First-principles data

r2SCAN with spin–orbit coupling run on Ag2Ga2Se3S (C2), electrons finished: Seebeck coefficient α for a doping density of 1e+18/cm³ at 600 K = -324 μV K⁻¹, Seebeck coefficient α for a doping density of 1e+19/cm³ at 600 K = -148 μV K⁻¹, Seebeck coefficient α for a doping density of 1e+20/cm³ at 600 K = -47 μV K⁻¹
r2SCAN with spin–orbit coupling run on Ba2 N3 Nb1 (C2/c), electrons finished: Seebeck coefficient α for a doping density of 1e+18/cm³ at 600 K = -606 μV K⁻¹, Seebeck coefficient α for a doping density of 1e+19/cm³ at 600 K = -408 μV K⁻¹, Seebeck coefficient α for a doping density of 1e+20/cm³ at 600 K = -216 μV K⁻¹, Seebeck coefficient α for a doping density of 1e+21/cm³ at 600 K = -85 μV K⁻¹
HSE06 with spin–orbit coupling run on In2 Sr1 (P6_3/mmc), electrons finished: Seebeck coefficient α for a doping density of 1e+18/cm³ at 600 K = -40 μV K⁻¹, Seebeck coefficient α for a doping density of 1e+19/cm³ at 600 K = -40 μV K⁻¹, Seebeck coefficient α for a doping density of 1e+20/cm³ at 600 K = -46 μV K⁻¹, Seebeck coefficient α for a doping density of 1e+21/cm³ at 600 K = -55 μV K⁻¹
HSE06 with spin–orbit coupling run on Ag2 Al1 In1 Se4 (I-4), holes finished: Seebeck coefficient α for a doping density of 1e+18/cm³ at 600 K = 657 μV K⁻¹, Seebeck coefficient α for a doping density of 1e+19/cm³ at 600 K = 460 μV K⁻¹, Seebeck coefficient α for a doping density of 1e+20/cm³ at 600 K = 274 μV K⁻¹, Seebeck coefficient α for a doping density of 1e+21/cm³ at 600 K = 125 μV K⁻¹
HSE06 with spin–orbit coupling run on Cu2 In2 S1 Te3 (C2), electrons finished: Seebeck coefficient α for a doping density of 1e+18/cm³ at 600 K = -307 μV K⁻¹, Seebeck coefficient α for a doping density of 1e+19/cm³ at 600 K = -139 μV K⁻¹, Seebeck coefficient α for a doping density of 1e+20/cm³ at 600 K = -92 μV K⁻¹
HSE06 with spin–orbit coupling run on Bi2Cu2O2TeS (P4mm), holes finished: Seebeck coefficient α for a doping density of 1e+18/cm³ at 600 K = 66 μV K⁻¹, Seebeck coefficient α for a doping density of 1e+19/cm³ at 600 K = 286 μV K⁻¹, Seebeck coefficient α for a doping density of 1e+20/cm³ at 600 K = 264 μV K⁻¹, Seebeck coefficient α for a doping density of 1e+21/cm³ at 600 K = 94 μV K⁻¹
HSE06 with spin–orbit coupling run on Cs2ZrO3 (cesium metazirconate) (Cmcm), electrons finished: Seebeck coefficient α for a doping density of 1e+18/cm³ at 600 K = -622 μV K⁻¹, Seebeck coefficient α for a doping density of 1e+19/cm³ at 600 K = -424 μV K⁻¹, Seebeck coefficient α for a doping density of 1e+20/cm³ at 600 K = -236 μV K⁻¹, Seebeck coefficient α for a doping density of 1e+21/cm³ at 600 K = -78 μV K⁻¹
HSE06 with spin–orbit coupling run on La3 O6 Sn1 (R-3), holes (remark: The holes are so heavy that they may hop rather than move in bands, which the calculation assumes) finished: Seebeck coefficient α for a doping density of 1e+18/cm³ at 600 K = 748 μV K⁻¹, Seebeck coefficient α for a doping density of 1e+19/cm³ at 600 K = 549 μV K⁻¹, Seebeck coefficient α for a doping density of 1e+20/cm³ at 600 K = 350 μV K⁻¹, Seebeck coefficient α for a doping density of 1e+21/cm³ at 600 K = 139 μV K⁻¹